Simulation summary

Calculations on Ba2GeP2 (P21/c, No. 14) with r2SCAN+SOC (remark: The undoped crystal's own electrons and holes change the coefficient by 10 μV/K or more up to 10¹⁸ per cm³ at 600 K and up to 10¹⁹ at 900 K, and the second set's often at heavier doping and lower temperature too. Those values, of which some even have their sign reversed, hang on the gap, and on giving electrons and holes the same relaxation time. r2SCAN usually makes a gap too narrow. HSE06 gives these bands a gap of 0.94 eV) yield an electrical conductivity per relaxation time σ/τ of the undoped material in its most conductive direction at 600 K of 0.015 ×10¹⁸ per Ω m s, an electrical conductivity per relaxation time σ/τ of the undoped material in its most conductive direction at 900 K of 0.26 ×10¹⁸ per Ω m s, a second-largest principal value of intrinsic σ/τ at 600 K of 0.0083 ×10¹⁸ per Ω m s, a second-largest principal value of intrinsic σ/τ at 900 K of 0.14 ×10¹⁸ per Ω m s, a lowest principal conductivity over scattering time at 600 K without doping of 0.0065 ×10¹⁸ per Ω m s and a lowest principal conductivity over scattering time at 900 K without doping of 0.092 ×10¹⁸ per Ω m s. Calculations on BaGe2P2 (P42mc, No. 105) with HSE06+SOC yield an electrical conductivity per relaxation time σ/τ of the undoped material at 600 K of 2.5e-05 ×10¹⁸ per Ω m s and an electrical conductivity per relaxation time σ/τ of the undoped material at 900 K of 0.0027 ×10¹⁸ per Ω m s. Calculations on CaPdBN (P4/nmm, No. 129) with HSE06+SOC yield an electrical conductivity per relaxation time σ/τ of the undoped material at room temperature of 5.3 ×10¹⁸ per Ω m s, an electrical conductivity per relaxation time σ/τ of the undoped material at 600 K of 15 ×10¹⁸ per Ω m s and an electrical conductivity per relaxation time σ/τ of the undoped material at 900 K of 29 ×10¹⁸ per Ω m s. With r2SCAN+SOC, we obtain for monoclinic indium monoselenide (C2/m, No. 12) an electrical conductivity per relaxation time σ/τ of the undoped material in its most conductive direction at 600 K of 4.1e-05 ×10¹⁸ per Ω m s, an electrical conductivity per relaxation time σ/τ of the undoped material in its most conductive direction at 900 K of 0.0053 ×10¹⁸ per Ω m s, a second-largest principal value of intrinsic σ/τ at 600 K of 2.3e-05 ×10¹⁸ per Ω m s, a second-largest principal value of intrinsic σ/τ at 900 K of 0.0031 ×10¹⁸ per Ω m s, a lowest principal conductivity over scattering time at 600 K without doping of 1.9e-05 ×10¹⁸ per Ω m s and a lowest principal conductivity over scattering time at 900 K without doping of 0.0024 ×10¹⁸ per Ω m s.